First-principles data

La5Gd3O12 (space group P1)
functional: r2SCAN
formation energy relative to the convex hull: 14 meV/atom
E_coh: 6.97 eV/atom
crystal density: 6.49 g/cc

Hf4PtAu2Si (space group Amm2)
functional: r2SCAN
volume per atom: 19 Å³ per atom

ordered Zr0.4Ti0.6C (space group R-3m)
functional: r2SCAN+D3(BJ)-ATM
average DOS within approximately ±0.4 eV of the Fermi level: 0.143 states/eV per atom

Mg3Sb2(01-11) surface (space group P-3m1)
functional: r2SCAN
surface energy per unit area: 0.6 J/m²

Rb2Cu2TiS4 (space group P42/mcm)
functional: r2SCAN
electric field gradient Vzz at Rb: -2.59 ×10²¹ V/m²
asymmetry parameter of the electric field gradient at Rb: 0.44
absolute value of the nuclear quadrupole coupling constant of rubidium: 8.36 MHz
highest Rb NQR frequency: 4.31 MHz
electric field gradient Vzz at Cu: 1.80 ×10²¹ V/m²
asymmetry parameter of the electric field gradient at Cu: 0.38

Te2Se (space group P63mc)
functional: G0W0 from r2SCAN
theoretical target G0W0 bandgap for the scissors-shifted spectrum: 0.72 eV
theoretical G₀W₀ quasiparticle band gap: 0.72 eV

RbLiMn2I8 (space group P-3)
functional: r2SCAN+U+rVV10
magnetisation μ0M: 0.21 T
spin polarization ratio at the Fermi level: 100 %

InSb2Te4 (space group Cmcm), 121Sb Mössbauer spectrum
functional: r2SCAN+rVV10
δIS (Sb, rel. to InSb): -5.78 mm/s
quadrupole coupling eQV_zz at the Sb site: -2.06 mm/s
electric field gradient Vzz at Sb: 4.70 ×10²¹ V/m²
asymmetry parameter of the electric field gradient at Sb: 0.12

Mn3Fe2Pd2 (space group R3m), at the lattice parameters of Mn3Fe2Co2
functional: HSE06
average DOS within approximately ±0.2 eV of the Fermi level: 0.941 states/eV per atom

CeNi2Al3 (space group P6/mmm)
functional: BLYP
compressional wave velocity vp: 5.59 km/s
vT: 3.22 km/s
Debye temperature TD: 413 K

Sr2Bi2O2S3 (space group C2/m), N dopant on a S site, 4i site at (0.37, 0, 0.29)
functional: DD-RSH-CAM
transition level ε(0/-1) measured from the VBM: 0.73 eV
transition level ε(0/-1) measured down from the CBM: 1.54 eV

Y2NBr3 (space group C2/m)
functional: PBEsol
ΔHf: -2.0 eV/atom

Ho4Rh7Ge6 (space group Im-3m)
functional: r2SCAN
free-carrier plasma frequency: 2.9 eV
⟨v_F²⟩^(1/2): 0.31 ×10⁶ m/s
electronic density of states N(EF) for both spin directions: 0.54 per eV per atom
total e–ph coupling constant: 0.36
transport e-ph coupling strength (λtr): 0.38
median phonon energy weighted by α_tr²F(ω)/ω: 17 meV

Zr2CN (space group P3m1), at the lattice parameters of Ti2CN
functional: PBEsol
intrinsic resistivity at 300 K: 8 uOhm cm

IrSb2 (space group P21/c), C on Sb's site, site 4e at 0.16 0.64 0.32, in the growth that favours it most
functional: r2SCAN with HSE06 band edges
E_f(q = +1, EF = E_VBM): 3.54 eV
E_f(q = 0, EF = E_VBM): 3.98 eV

LiRh3Ge6 (space group P-3m1)
functional: r2SCAN
total magnetic moment per atom: 0.0 μB per atom